Simulation summary

r2SCAN predicts that MgHgCd (I4mm) has a unit-cell volume (Z = 2) of 127.9 Å³.
rVV10 predicts that monoclinic HfVSe₂Te₂ (No. 8) has a unit cell volume of 316.5 Å³ and a number of atoms in the cell of 12.